First-principles data

Te5S (C2), temperature: 300, bands: hse06, carriers: holes, doping: 19
functional: AMSET without the carriers' screening of phonons (r2SCAN's bands fitted to HSE06's, with spin-orbit coupling)
share of polar phonons in the pure crystal's scattering of holes at 300 K: 66 %
rate at which polar phonons scatter holes in the pure crystal at 300 K: 21.5 per ps
Seebeck coefficient with 10¹⁹ holes per cm³ at 300 K by AMSET: 252 μV/K